Computed values

| Crystal | Space group | Method | Result |
|---|---|---|---|
| Ta3GeB2 | P63/mmc | r2SCAN | free-carrier plasma energy without interband screening 4.69 eV; lowest bare plasma energy over all polarisations 4.20 eV; lowest plasmon energy ħω_pl 21.02 eV; total solar absorptance of an opaque surface 46 %; visible light transmission (VLT) through a 10 nm film 22 %; bandwidth of hyperbolic dispersion 0.00 eV |
| tetragonal Zr2Nb2Ru | No. 139 | r2SCAN | free-carrier plasma energy without interband screening 4.86 eV; lowest bare plasma energy over all polarisations 2.69 eV; lowest plasmon energy ħω_pl 11.01 eV; plasmonic figure of merit −ε′/ε″ at 633 nm 0.03; total solar absorptance of an opaque surface 36 %; visible light transmission (VLT) through a 10 nm film 17 % |
| tetragonal TiGaAl | No. 141 | r2SCAN | free-carrier plasma energy without interband screening 3.54 eV; lowest bare plasma energy over all polarisations 3.09 eV; lowest plasmon energy ħω_pl 16.22 eV; total solar absorptance of an opaque surface 44 %; visible light transmission (VLT) through a 10 nm film 22 %; bandwidth of hyperbolic dispersion 0.00 eV |
| rhombohedral BaCuZn2 | No. 166 | r2SCAN | free-carrier plasma energy without interband screening 5.17 eV; lowest bare plasma energy over all polarisations 2.99 eV; lowest plasmon energy ħω_pl 9.49 eV; plasmonic figure of merit −ε′/ε″ at 633 nm 1.3; total solar absorptance of an opaque surface 35 %; visible light transmission (VLT) through a 10 nm film 50 % |
| orthorhombic LaRhPd4 | No. 65 | r2SCAN | free-carrier plasma energy without interband screening 4.64 eV; lowest bare plasma energy over all polarisations 3.69 eV; lowest plasmon energy ħω_pl 7.96 eV; plasmonic figure of merit −ε′/ε″ at 633 nm 0.24; total solar absorptance of an opaque surface 37 %; visible light transmission (VLT) through a 10 nm film 22 % |
| PtIrSe4 | P2/m | r2SCAN+rVV10 | free-carrier plasma energy without interband screening 3.72 eV; lowest bare plasma energy over all polarisations 2.97 eV; lowest plasmon energy ħω_pl 21.80 eV; total solar absorptance of an opaque surface 51 %; visible light transmission (VLT) through a 10 nm film 27 %; bandwidth of hyperbolic dispersion 0.00 eV |
| tetragonal La2Ir4GeAs3 | No. 115 | r2SCAN | free-carrier plasma energy without interband screening 3.55 eV; lowest bare plasma energy over all polarisations 2.66 eV; lowest plasmon energy ħω_pl 17.84 eV; total solar absorptance of an opaque surface 50 %; visible light transmission (VLT) through a 10 nm film 32 %; bandwidth of hyperbolic dispersion 0.00 eV |
| tetragonal YZn3Si | No. 107 | r2SCAN | free-carrier plasma energy without interband screening 4.20 eV; lowest bare plasma energy over all polarisations 2.96 eV; lowest plasmon energy ħω_pl 14.43 eV; total solar absorptance of an opaque surface 44 %; visible light transmission (VLT) through a 10 nm film 20 %; bandwidth of hyperbolic dispersion 0.11 eV |